r²SCAN run on FePt6Au in P4/mmm finished: volume-normalized absorption cross section of a small nanosphere in water (400–700 nm) = 12 μm²/μm³, volume-normalized absorption cross section of a small nanosphere in water (700–1350 nm) = 2.6 μm²/μm³
r²SCAN run on Na₂Mg₂FeH₈(010) in No. 55, outermost layer H, subsurface NaH finished: surface energy σ = 0.50 J/m^2
r2SCAN+U run on SrMn(SO₄)₂ in No. 148 finished: E_hull = 23 meV atom⁻¹, density ρ = 3.81 g/cm3
HSE06 run on monoclinic HfO₂ in No. 14, W–La defect pair (W_Hf–La_Hf) (remark: some electrons of La_Hf–W_Hf(-4) may be the host's own; shallow levels aren't counted) finished: lowest charge at which the defect is stable = -4 e
r²SCAN run on TiWN₃ in No. 129 finished: density ρ = 6.18 g/cm3, atomization energy per atom = 6.29 eV per atom, electronic density of states at the Fermi level N(E_F) = 0.19 per eV per atom
r²SCAN run on Tm3Cu4Sn4 in Immm finished: ⟨q_Bader⟩(Tm) = 1.56 e, ⟨q_Bader⟩(Cu) = -0.37 e, ⟨q_Bader⟩(Sn) = -0.80 e
r2SCAN+rVV10 shifted to the HSE06 gap run on CsP₇ in No. 57 finished: real part of the refractive index for E ∥ a at 589 nm = 2.71, index of refraction along b at a wavelength of 589 nm = 2.77, index of refraction along c at a wavelength of 589 nm = 3.02
r²SCAN run on TbMgCo₄ in No. 216 finished: ⟨q_Bader⟩(Tb) = 1.30 e, ⟨q_Bader⟩(Mg) = 1.54 e, ⟨q_Bader⟩(Co) = -0.71 e
r²SCAN run on Y₃MgN in No. 221 finished: ratio of the two largest principal plasma energies (smaller/larger) = 1, solar-weighted absorptance of a planar surface = 55 %, daylight transmittance at a film thickness of 200 nm = 0.00 %, plasmonic figure of merit −ε′/ε″ at 555 nm = 0.00, reflectance (555 nm) = 47 %, polarization-dependent reflectance difference (555 nm) = 0 points
r2SCAN+rVV10 run on TiVSe₄ in No. 10 finished: G = 23.7 GPa, Young's modulus of elasticity = 58.8 GPa, negative ratio of transverse to axial strain = 0.24, density ρ = 5.42 g/cm3, K = 31.3 GPa, universal anisotropy factor A_U = 2.2
mBJ run on ordered RbLi₂P₀.₅Sb₀.₅ in No. 25 finished: orientationally averaged effective hole mass (harmonic average) = 0.516 m_e
LDA run on Li₂GeSe₂Te in No. 44, biaxially strained by +3% in the (001) plane finished: computed E_g (direct) = 0.846 eV
r²SCAN run on SrCuAs₂ in No. 129 finished: R(450 nm) = 33 %, R(550 nm) = 55 %, R(633 nm) = 67 %, R(650 nm) = 68 %
r2SCAN shifted to the HSE06 gap run on K2AmF7 in C2/c finished: computed absorption edge offset above E_g = 0.05 eV, direct optical absorption onset E_onset at 10 μm⁻¹ = 2.55 eV, α_dir(589 nm) = 0.00 per μm, maximum theoretical PV efficiency for a 0.5-micrometer-thick absorber (direct absorption only) = 14.4 %
r2SCAN+rVV10 and r2SCAN run on CaSb₂Te₄ in No. 166 finished: vibrational frequency with the highest IR intensity = 61 cm^-1, integrated molar absorption coefficient of the strongest IR band = 1210 km/mol, total integrated IR intensity = 3511 km/mol, largest ω_LO among the polar modes = 226 cm^-1
r²SCAN run on Bi(SeO₃)Cl in No. 62 finished: average on-site harmonic force constant for bismuth = 155 N/m, average on-site harmonic force constant for selenium = 510 N/m, average on-site harmonic force constant for chlorine = 43 N/m, average on-site harmonic force constant for oxygen = 214 N/m
HSE06 run on ordered Mg₀.₅Cd₀.₅Te₀.₅Se₀.₅(112̄0) in No. 160, outermost layer MgCdTeSe, subsurface MgCdTeSe, from the bulk band edges finished: surface electron affinity (EA) = 3.84 eV
r²SCAN run on AgAu14Sn in P4/mmm finished: ⟨q_Bader⟩(Ag) = 0.30 e, ⟨q_Bader⟩(Au) = -0.09 e, ⟨q_Bader⟩(Sn) = 0.90 e
r2SCAN shifted to the HSE06 gap run on RaCuTe₂O₇ in No. 40 finished: real part of the refractive index for E ∥ a at 589 nm = 2.11, index of refraction along b at a wavelength of 589 nm = 1.91, index of refraction along c at a wavelength of 589 nm = 2.08
r2SCAN with HSE06 band edges run on Ag₂SiO₃ in No. 19, Si vacancy, at the chemical potentials of the host's decomposition phases finished: ΔE_f(q = -3) with the Fermi energy at the VBM = 7.37 eV, ΔE_f(q = -4) with the Fermi energy at the VBM = 10.27 eV
HSE06 run on zircon-type ZrSiO₄, Y–Al defect pair (Y_Zr–Al_Si) (remark: the host may rearrange around Al_Si–Y_Zr(+1)) finished: defect magnetic moment μ in the q = +1 state = 3 Bohr magnetons
r2SCAN with HSE06 band edges run on Sr3Ga3SbSi2O14 in P321, Ge on Sb's site, in the growth that favours it most (remark: further charges may be stable) finished: ΔE_f(q = -1) with the Fermi energy at the VBM = 2.88 eV
r²SCAN run on Sm₂(SeO₃)₃ in No. 2 finished: m_e* = 2.70 m_e
r²SCAN run on Ba₂ZrF₈ in No. 62 finished: lattice thermal conductivity along the a axis at 300 K from the Boltzmann transport equation with r2SCAN = 0.88 W/(m K), r2SCAN lattice thermal conductivity κ_L in the b direction at 300 K from the phonon Boltzmann equation = 1.38 W/(m K), κ_L,c(300 K) from DFT (r2SCAN) + phonon BTE = 1.29 W/(m K), phonon mean free path at 50% cumulative lattice thermal conductivity at 300 K (BTE, r2SCAN) = 10.6 nm, average LTC at 300 K excluding isotope scattering, from r2SCAN Boltzmann transport calculations = 1.19 W/(m K), four-phonon contribution to the total scattering rate of heat-carrying phonons at 300 K (BTE, r2SCAN) = 11.9 %
SCAN run on Sr-åkermanite (Sr₂MgSi₂O₇) in No. 113 finished: enthalpy of formation = -3.26 eV per atom; vs experimental value: formation enthalpy = -921.74 kcal/mol (298 K)
r2SCAN+U+rVV10 run on CsPbCo₂Br₈ in No. 148 finished: DOS at E_F with SOC = 0.60 per eV per atom
r²SCAN run on SrPtSi₃ in No. 107 finished: DOS at the Fermi level = 0.29 per eV per atom
r2SCAN+rVV10 run on NaTlIn2Se4 in R-3m finished: G = 26 GPa, Young's modulus of elasticity = 66 GPa
r²SCAN run on Hf₁₇.₇Zr₁₂.₆Al₃.₇O₆₆ glass (remark: a learned potential made the glass) finished: static relative permittivity ε_r = 21.453
HSE06 with spin–orbit coupling run on GaP/AlP₀.₇₅As₀.₂₅, coherently strained to (001)-oriented GaP finished: conduction band offset (AlP0.75As0.25 relative to GaP) = -0.607 eV, valence band offset (GaP relative to AlP0.75As0.25) = 0.364 eV, computed band gap of GaP = 2.22 eV, computed band gap of AlP0.75As0.25 = 1.98 eV
HSE06 with spin–orbit coupling run on ordered InSe₀.₂₅S₀.₇₅ in No. 31 finished: Seebeck coefficient S (undoped, DOS scattering, 900 K) = -830 μV/K
GGA-PBEsol run on CsPbInCl₆ in No. 149 finished: ⟨ε_∞⟩ = 2.904, mean long-wavelength refractive index = 1.704, signed birefringence (n_ε − n_ω) = -0.159